Computed values

With DFT-PBEsol, we obtain for cubic Ba3F8Ra (Pm-3m, No. 221) a cell volume V (Z = 1) of 236.7 Å³. With DFT-HSE06, we obtain for cubic strontium fluoride (Fm-3m, No. 225) a unit-cell volume (12 atoms) of 197.2 Å³. Calculations on monoclinic BaMgSr2Te4 (P2/m, No. 10) with MACE-MPA-0 (machine-learned potential) yield a unit cell volume (Z = 1) of 294.2 Å³. Calculations on monoclinic Co2LaSn2 (C2/m, No. 12) with DFT-r2SCAN yield a unit cell volume (20 atoms) of 421.8 Å³ and a volume per atom of 21.09 Å³. With r²SCAN+U, we obtain for rhombohedral CrNi2O24P6Ti3 (R3, No. 146) a unit cell volume (hexagonal axes, 108 atoms) of 1292 Å³. With M06-SX, we obtain for cubic AlLa3S (Pm-3m, No. 221) a volume of the conventional unit cell (5 atoms) of 166.2 Å³ and a volume per atom of 33.23 Å³. With DFT-PBEsol, we obtain for triclinic CaLa2O4RhS2 (P-1, No. 2) a unit cell volume (10 atoms) of 165.1 Å³. With DFT-r2SCAN, we obtain for monoclinic CaPb2S2SeSrTe (Pm, No. 6) a unit-cell volume of 234.1 Å³, a number of formula units Z of 1 and a volume per atom of 29.26 Å³. Calculations on ScPtGa (P-6m2) with LAK yield a cell volume (3 atoms) of 54.17 Å³. Calculations on orthorhombic titanium(III) oxychloride (Pmmn, No. 59) with r²SCAN+D3 yield a unit-cell volume (Z = 2) of 101.0 Å³ and a volume per atom of 16.83 Å³. Calculations on BaHf6N8 (P-31m) with DFT-r2SCAN yield a unit cell volume (Z = 1) of 253.2 Å³. Calculations on rhombohedral AgNiTe2 (R-3m, No. 166) with SevenNet-l3i5 (machine-learned potential) yield a unit cell volume (hexagonal axes) of 269.5 Å³, a number of formula units Z of 3 and a volume per atom of 22.46 Å³.